Mg2FeO4 (Fd-3m) | r2SCAN+U | states at the Fermi level per eV per atom of its element (Fe 3d): 0.61 | states at the Fermi level per eV per atom of its element (O 2p): 0.82
CrGeAsO (Pmc21) | r2SCAN meta-GGA | nearest neighbours (Ge–O): 1.89 Å | nearest neighbours (Cr–O): 2.54 Å | nearest neighbours (Cr–As): 2.57 Å
orthorhombic MnP (Pnma) | r2SCAN meta-GGA | reflectance (450 nm): 45 % | reflectance (550 nm): 49 % | reflectance (633 nm): 50 % | reflectance (650 nm): 49 %
Ba2Cu2GaF12 (P-1) | r2SCAN meta-GGA | elastic constant (C44): 37.3 GPa | elastic constant (C55): 37.5 GPa | elastic constant (C66): 30.2 GPa | elastic constant (C14): -5.4 GPa | elastic constant (C15): 2.6 GPa | elastic constant (C16): 8.5 GPa
RuZn4 (I4/m) | r2SCAN meta-GGA | nearest neighbours (Zn–Zn): 2.59 Å | nearest neighbours (Ru–Zn): 2.63 Å
NiPd5Al6 (Immm) | r2SCAN meta-GGA | plasma frequency: 7.04 eV | rms Fermi velocity: 9.28 ×10⁵ m/s | resistivity times mean free path: 9.46 ×10⁻¹⁶ Ω m² | lowest plasma frequency: 6.65 eV | highest plasma frequency: 7.23 eV | resistivity times mean free path along best axis: 8.99 ×10⁻¹⁶ Ω m²
Cu3AsTe4 (I-42m) | r2SCAN+rVV10 | formation energy: 0.0 eV/atom
CoTi2Se4 (C2/m) | r2SCAN meta-GGA | elastic constant (C44): 62.7 GPa | elastic constant (C55): 50.5 GPa | elastic constant (C66): 40.9 GPa | elastic constant (C15): -7.6 GPa | elastic constant (C25): 10.7 GPa | elastic constant (C35): 7.3 GPa
amorphous Si31.7Al3Ti2.2O44.8N18.3 | r2SCAN meta-GGA (remark: a learned potential made the glass) | calculated gap with tail states: 2.204 eV
Ti4InPN2 (P-6m2) | r2SCAN meta-GGA | states at the Fermi level per eV per atom of its element (Ti 3d): 0.71 | states at the Fermi level per eV per atom of its element (In 5s): 0.007 | states at the Fermi level per eV per atom of its element (In 5p): 0.13 | states at the Fermi level per eV per atom of its element (P 3p): 0.079 | states at the Fermi level per eV per atom of its element (N 2p): 0.031
La2PaN4 (Pbam) | HSE06 hybrid DFT | calculated least direct gap: 0.69 eV
Ge3(PO4)F3 (P1) | r2SCAN meta-GGA (remark: without LO-TO splitting) | highest zone-center phonon: 1061 cm-1